Calculated properties

platinum bismuth iodide (Pt$_5$Bi$_8$I$_3$) (C2/m) / r2SCAN+rVV10 (remark: metallic, and in good metals electrons carry most of the heat) / B/G 2.77 / longitudinal speed of sound 2.59 km s⁻¹ / v$_t$ 1.28 km s⁻¹ / average sound speed v$_{avg}$ 1.44 km s⁻¹ / Debye temp. 140 K / lower limit of lattice thermal conductivity 0.31 W/(m K)
DyPdIn (P-62m) / r²SCAN (remark: metallic, and in good metals electrons carry most of the heat) / electronic part of the thermal conductivity at 300 K derived from the electrical resistivity via the W–F law 13 W/(m K) / B/G 3.20 / longitudinal speed of sound 3.73 km s⁻¹ / v$_t$ 1.75 km s⁻¹ / average sound speed v$_{avg}$ 1.97 km s⁻¹ / Debye temp. 211 K / lower limit of lattice thermal conductivity 0.52 W/(m K)
Pt-Al compound Pt$_2$Al$_3$ (P-3m1) / PBEsol with spin–orbit coupling / ρ$_a$(300 K) 5.8 μΩ·cm / resistivity parallel to c at 300 K 12 μΩ·cm
Li4Mn3V(PO4)4 (Pm) / r2SCAN+U / E$_{form}$ -2.53 eV atom⁻¹
Sr-Ag-Al-Sn compound Sr$_6$Ag$_3$AlSn$_2$ (C2), uniaxial strain ε = +1% along [001] / r²SCAN / computed band gap 0.00 eV
Al2Mn2YC (No. 123) / r²SCAN / average volume of yttrium atoms by Bader partitioning 15.8 Å^3 / average volume of manganese atoms by Bader partitioning 15.0 Å^3 / average volume of aluminum atoms by Bader partitioning 15.3 Å^3 / average volume of carbon atoms by Bader partitioning 12.5 Å^3
amorphous Si60Al40 oxynitride with 11% N / r2SCAN+rVV10 (remark: a learned potential made the glass) / volumetric mass density 2.59 g/cm3
cobalt fluoride (CoF$_2$) (Pnma) / r2SCAN+U / single-crystal elastic constant C44 31.5 GPa / single-crystal elastic constant C55 15.1 GPa / single-crystal elastic constant C66 36.6 GPa
Li$_4$MnSi$_2$S$_7$ (Cc) / r2SCAN shifted to the HSE06 gap / n$_∞$ 2.04 / electronic contribution to the dielectric constant 4.16 / real refractive index (589 nm) 2.09 / Δn(λ → ∞) 0.025 / optical birefringence at 589 nm 0.031 / Abbe's number 26
Ba-Mg-In compound Ba$_2$MgIn (Imm2) / r²SCAN / magnetization 0.007 T / spin polarization P at the Fermi energy 22 %
Zr3Si3N8 (R-3m) / HSE / maximum zone-centre phonon frequency ω$_{max}$ of the modelled cell 913.7 cm⁻¹ / energy relative to the composition-weighted average of Si$_3$N$_4$ and Zr$_3$N$_4$ in their Fd-3m forms 316.6 meV atom⁻¹
K$_2$MnCl$_4$Br$_2$ (I4/mmm) / MACE-MPA-0 (machine-learned potential) / cell volume per atom 29.2 Å^3/atom
Ag2CdGeTe2Se2 (C2), holes / HSE06 with spin–orbit coupling / highest power factor normalised by the relaxation time at 300 K 9.7 ×10¹⁰ W/(m K² s) / highest power factor normalised by the relaxation time at 600 K 28 ×10¹⁰ W/(m K² s) / highest power factor normalised by the relaxation time at 900 K 47 ×10¹⁰ W/(m K² s)
CaMg2MnSe4 (I4/mmm) / r2SCAN shifted to the HSE06 gap / computed onset–gap separation (E$_{onset}$ − E$_{gap}$) 0.63 eV / direct absorption onset at α = 10 μm⁻¹ 3.32 eV / absorption coefficient at 589 nm from direct transitions 0.00 per μm / ideal solar conversion efficiency of a 0.5 micron thick PV cell without phonon-assisted absorption 4.9 %
lanthanum iron iodide (La$_2$Fe$_2$I) (P6$_3$/mmc) / r2SCAN+rVV10 / mean Bader charge on lanthanum atoms 1.29 e / mean Bader charge on iron atoms -0.89 e / mean Bader charge on iodine atoms -0.81 e
Ag$_2$SiAs$_2$ (I-42d) / r²SCAN / total magnetic moment per atom 0.00 μ_B/atom